Calculated properties

crystal & space group & method & result \\
\hline
RhPtSb & Pnma & r²SCAN & unit cell volume (12 atoms) 205.7 Å³ \\
PdIr$_{2}$Si$_{2}$ & C2/m & SevenNet-l3i5 (machine-learned potential) & unit cell volume (10 atoms) 151.0 Å³; volume per atom 15.10 Å³ \\
Sc$_{3}$Hf$_{3}$Ru$_{8}$Bi$_{2}$ & Pm$\bar{3}$m & GGA-PBEsol & unit cell volume 263.4 Å³; number of formula units Z 1 \\
CsLuSe2 & P63/mmc & r²SCAN & unit cell volume 249.4 Å³; number of formula units Z 2 \\
BeScAlO$_{4}$ & Pnma & r²SCAN & unit cell volume 262.6 Å³; number of atoms in the cell 28 \\
gamma-GaSe & R3m & r2SCAN+D3(BJ) & unit cell volume (hexagonal axes) 294.0 Å³; number of formula units Z 6; volume per atom 24.50 Å³ \\
SnSiGeN$_{4}$ & Pm & GGA-PBEsol & unit cell volume (Z = 2) 180.4 Å³; volume per atom 12.89 Å³ \\
La$_{3}$CuTiS$_{7}$ & P6$_{3}$ & r²SCAN & unit cell volume (24 atoms) 554.4 Å³ \\
Nb$_{2}$C & Pnma & PET-MAD-S 1.6 (machine-learned potential) & unit cell volume (12 atoms) 169.4 Å³ \\
cubic GeSe & - & MACE-MPA-0 (machine-learned potential) & unit cell volume 181.5 Å³; number of formula units Z 4 \\
pyrite-type RuO$_{2}$ & - & GFN1-xTB (tight binding) & unit cell volume 116.7 Å³; number of formula units Z 4 \\
CuSiO$_{3}$·H$_{2}$O & R$\bar{3}$ & r2SCAN, at 300 K with vibrations & unit cell volume (hexagonal axes, 144 atoms) 1444 Å³; volume per atom 10.03 Å³ \\